Computed values

RhVNb6 (space group Pm-3) by r²SCAN → DOS(EF) 1.01 per eV per atom
LaPdMnGe2 (space group I-4m2), +2% biaxial strain in the (110) plane, other dimensions held by r²SCAN → minimum optical phonon frequency ω_min at the Γ point (imaginary modes negative) 64.78 cm⁻¹